* rocksalt thallium bromide [Fm-3m]: DFT-LDA cell volume V (Z = 4) 265.2 Å³, volume per atom 33.16 Å³
* BeHg4Te5 [I-4]: DFT (r2SCAN) unit-cell volume 646.7 Å³, number of atoms in the cell 20, volume per atom 32.34 Å³